Formula  Space group  Case  Functional  Remark  Result  observed
Hf2Rh4Pd2B  I4/mmm  -  DFT-r2SCAN  -  ε2 at 0.5 eV excluding the intraband (Drude) term 22; ε2 at 0.75 eV excluding the intraband (Drude) term 26; ε2 at 1 eV excluding the intraband (Drude) term 13; ε2 at 1.25 eV excluding the intraband (Drude) term 13; ε2 at 1.5 eV excluding the intraband (Drude) term 25; ε2 at 2 eV excluding the intraband (Drude) term 30  -
AlCoFeTa  F-43m  double counting: fixed, bands: r2scan, kelvin: 600  r2SCAN+DMFT at 600 K with a fixed double counting  -  relative DMFT spectral weight of the magnetic ions at the poorer gap edge (taken as 0 for no gap or a gap set by a wide band) 0.00 %  -
In3Ag2NiY3  P-62m  -  DFT-r2SCAN  -  modulus of rigidity 36.6 GPa; Young's modulus (Y) 95.5 GPa; Poisson's ratio (μ) 0.31; calculated density 7.41 g/cm³; bulk modulus 81.6 GPa; universal anisotropy index A^U 1.6  -
WTa2Si2  P4/mbm  -  DFT-r2SCAN  -  bulk modulus 241 GPa  -
Rh2Ti3Zr3Hf4  R-3m  2/2 superlattice  DFT-PBEsol  -  average volume per atom 18.9 Å³/atom  -
Al4BaO7  C2/c  -  DFT-HSE06  -  enthalpy of formation -3.21 eV per atom  -
CuRb2ICl3  Aea2  -  r2SCAN+rVV10  -  calculated E_gap 0.86 eV  -
full-Heusler AlMnCo2  -  -  DFT-r2SCAN  -  modulus of rigidity 118 GPa; Young's modulus (Y) 295 GPa  -
CrHf2N3  Immm  -1.5% (001) biaxial strain  DFT-r2SCAN  -  min. optical phonon freq. at Γ (imag. as negative) 133.8 cm-1  -
ordered Zr0.5Ti0.5W2  F-43m  -  DFT-r2SCAN  -  n(Zr 4d) per atom summed over filled states 3.0; EF-referenced center of mass of the occupied Zr 4d partial DOS -1.77 eV; n(Ti 3d) per atom summed over filled states 2.7; EF-referenced center of mass of the occupied Ti 3d partial DOS -1.32 eV; n(W 5d) per atom summed over filled states 5.0; EF-referenced center of mass of the occupied W 5d partial DOS -2.42 eV  -
IrNiVNb  Pmmm  -  DFT-r2SCAN  -  enthalpy of formation -0.39 eV per atom  -
CdSmCsSe3  Cmcm  -  DFT-HSE06  4f levels left out  calculated Eg^dir 3.04 eV  band gap 2.45 eV (single crystal, (001) face)